{"compound": "K₂MnV₂O₇", "space_group": "P4₂/mnm, No. 136", "method": "Boltzmann equation in r2SCAN+rVV10", "mean width of the phonons, as a share of their frequency, at 300 K by the Boltzmann equation in r2SCAN [%]": 10.85}
{"compound": "Cs₂CuVTe₃S", "space_group": "Pca2₁, No. 29", "system": "temperature: 300", "method": "Boltzmann equation in r2SCAN", "mean width of the phonons, as a share of their frequency, at 300 K by the Boltzmann equation in r2SCAN [%]": 9.27}